Within DFT-r2SCAN, Pd$_{5}$Te$_{2}$ (C2/m) is found to have a mean ε2 of the transitions between bands from 800 to 2500 nm of 38.5, a mean absorption of a small sphere in water from 700 to 1350 nm of 5.8 μm² per μm³ and a mean absorption of a small sphere in water from 400 to 700 nm of 18.6 μm² per μm³.
TiW$_{6}$Re$_{3}$ (P4/mmm) was studied in DFT-r2SCAN, where its mean ε2 of the transitions between bands from 800 to 2500 nm equals 81.5, its mean absorption of a small sphere in water from 700 to 1350 nm equals 4.2 μm² per μm³ and its mean absorption of a small sphere in water from 400 to 700 nm equals 10.4 μm² per μm³.